Simulation summary

Compound; Symmetry; Functional; Result
tetragonal KMnBi; #129; r2SCAN+rVV10; "n(K 3p) per atom summed over filled states 6.0; K 3p-band center vs. VBM (occupied states) -14.84 eV; n(Mn 3d) per atom summed over filled states 5.4; Mn 3d-band center vs. VBM (occupied states) -3.30 eV; n(Bi 6s) per atom summed over filled states 1.8; Bi 6s-band center vs. VBM (occupied states) -10.46 eV"
tetragonal Y3VPt12; #123; r2SCAN; "n(Y 4d) per atom summed over filled states 2.2; barycentre of the filled part of the Y 4d band referenced to the Fermi energy -3.43 eV; n(V 3d) per atom summed over filled states 3.7; barycentre of the filled part of the V 3d band referenced to the Fermi energy -2.28 eV; n(Pt 5d) per atom summed over filled states 9.0; barycentre of the filled part of the Pt 5d band referenced to the Fermi energy -3.23 eV"